Q: What does r2SCAN give for rhombohedral Al3Hf2Mn (R-3m)?
A: The energy above the convex hull is 8 meV/atom, the atomisation energy per atom is 4.94 eV atom⁻¹, the DOS at E_F is 0.67 per eV per atom, the unrenormalized Sommerfeld coefficient γ_0 is 9.48 mJ/(mol K²), the ρ is 8.06 g/cm³ and the formation energy per atom including spin-orbit coupling is -0.483 eV atom⁻¹.

Q: What does r2SCAN give for TaWMo (Fmm2)?
A: The energy above the convex hull is 83 meV/atom, the atomisation energy per atom is 7.26 eV atom⁻¹, the DOS at E_F is 0.45 per eV per atom, the unrenormalized Sommerfeld coefficient γ_0 is 3.21 mJ/(mol K²), the ρ is 15.55 g/cm³ and the formation energy per atom including spin-orbit coupling is -0.079 eV atom⁻¹.

Q: What does r2SCAN+rVV10, harmonic, at constant volume give for tetragonal Cs2HSb (I4mm)?
A: The C_v (r2SCAN, harmonic, T = 298 K) is 88.4 J/(mol K).

Task: estimate the r2SCAN result for orthorhombic PtTa (Pmma).
Answer: lowest optical phonon frequency at Γ (imaginary shown as negative) 56.22 1/cm, average linear thermal expansion coefficient at room temperature 7.798 ppm/K, Grüneisen constant γ at room temperature 2.458, constant-pressure heat capacity (Cp) at room temperature 50.16 J/(mol K) and entropy at 298.15 K 78.44 J/(mol K)